{"compound": "BaTe₂", "space_group": "I4/mcm", "method": "r2SCAN meta-GGA", "work of adhesion Wad on Ag(111) (r2SCAN) [J/m^2]": 0.62, "interfacial energy with Ag(111) (r2SCAN) [J/m^2]": 0.66, "r2SCAN wetting ratio with Ag(111)": 0.34}